First-principles data

Task: estimate the GGA-PBEsol result for potassium gallium oxide (KGaO2) (I-42d).
Answer: elastic constant C13 52.17 GPa, elastic constant C33 60.69 GPa, elastic constant C44 38.48 GPa, Poisson's ratio (Hill average) 0.309, longitudinal speed of sound in a polycrystal 5.170 km/s and transverse speed of sound in a polycrystal 2.719 km/s

Task: estimate the HISS result for Ba3Mg3Sb2AsH3 (R3).
Answer: elastic constant C13 19.33 GPa, elastic constant C33 42.45 GPa, elastic constant C44 30.14 GPa, Poisson's ratio (Hill average) 0.216, longitudinal speed of sound in a polycrystal 4.020 km/s and transverse speed of sound in a polycrystal 2.420 km/s

Task: estimate the GGA-PBEsol result for K4Na2PAs (P-6m2).
Answer: elastic constant C13 8.75 GPa, elastic constant C33 29.90 GPa, elastic constant C44 10.09 GPa, Poisson's ratio (Hill average) 0.239, longitudinal speed of sound in a polycrystal 3.972 km/s and transverse speed of sound in a polycrystal 2.326 km/s

Task: estimate the HISS result for magnesium cadmium selenide (MgCd4Se5) (R3m).
Answer: elastic constant C13 36.64 GPa, elastic constant C33 87.45 GPa, elastic constant C44 15.39 GPa, Poisson's ratio (Hill average) 0.351, longitudinal speed of sound in a polycrystal 3.877 km/s and transverse speed of sound in a polycrystal 1.856 km/s

Task: estimate the r²SCAN result for InBAsSb (P4/mmm).
Answer: elastic constant C13 28.56 GPa, elastic constant C33 124.1 GPa, elastic constant C44 14.69 GPa, Poisson's ratio (Hill average) 0.302, longitudinal speed of sound in a polycrystal 4.332 km/s and transverse speed of sound in a polycrystal 2.306 km/s

Task: estimate the GGA-PBEsol result for intermetallic Sr2ZnAl (R3m).
Answer: elastic constant C13 14.58 GPa, elastic constant C33 20.70 GPa, elastic constant C44 6.35 GPa, Drude plasma energy (mean over directions) 3.677 eV, Drude plasma energy (in the basal plane) 3.714 eV and resistivity times mean free path, ρλ (mean over directions) 16.15 10⁻¹⁶ Ω m²

Task: estimate the GGA-PBEsol result for CdMg3STe3 (R3m).
Answer: elastic constant C13 28.49 GPa, elastic constant C33 62.16 GPa, elastic constant C44 11.59 GPa, Poisson's ratio (Hill average) 0.355, longitudinal speed of sound in a polycrystal 3.815 km/s and transverse speed of sound in a polycrystal 1.807 km/s

Task: estimate the GGA-PBEsol result for rubidium potassium magnesium chloride (RbKMgCl4) (I4mm).
Answer: elastic constant C13 13.23 GPa, elastic constant C33 44.05 GPa, elastic constant C44 7.01 GPa, Poisson's ratio (Hill average) 0.293, longitudinal speed of sound in a polycrystal 3.893 km/s and transverse speed of sound in a polycrystal 2.104 km/s

Task: estimate the GGA-PBEsol result for Cs2MoCl4Br2 (I4/mmm).
Answer: elastic constant C13 8.66 GPa, elastic constant C33 14.90 GPa, elastic constant C44 7.47 GPa, largest spin moment on one atom 1.425 μB, Poisson's ratio (Hill average) 0.286 and longitudinal speed of sound in a polycrystal 2.203 km/s

Task: estimate the GGA-PBEsol result for beryllium zinc sulfide (BeZnS2) (P-4m2).
Answer: elastic constant C13 67.85 GPa, elastic constant C33 133.7 GPa, elastic constant C44 61.06 GPa, Poisson's ratio (Hill average) 0.275, longitudinal speed of sound in a polycrystal 6.573 km/s and transverse speed of sound in a polycrystal 3.663 km/s